Formula	Symmetry	Functional	Result
SrMgAu4Al2	R-3m	r2SCAN meta-GGA	ε1 at 633 nm -14; imaginary part of the relative permittivity at 633 nm 15
Fe3Ni4Al	I4/mmm	r2SCAN meta-GGA	ε1 at 633 nm -0.81; imaginary part of the relative permittivity at 633 nm 25
Co5Si3	P6_3/mcm	r2SCAN meta-GGA	imaginary part of the relative permittivity at 633 nm 20
Sr3Pt7Zn2	R-3m	r2SCAN meta-GGA	ε1 at 633 nm -5.4; imaginary part of the relative permittivity at 633 nm 23
Nb2RhPd	P4/mmm	r2SCAN meta-GGA	ε1 at 633 nm -14; imaginary part of the relative permittivity at 633 nm 31
Sr2Ag3AuAl4	P-4m2	r2SCAN meta-GGA	ε1 at 633 nm -13; imaginary part of the relative permittivity at 633 nm 14
TbGa3	Pm-3m	r2SCAN meta-GGA	ε1 at 633 nm -12; imaginary part of the relative permittivity at 633 nm 35
TiNbGa2	Amm2	r2SCAN meta-GGA	ε1 at 633 nm 2.8; imaginary part of the relative permittivity at 633 nm 19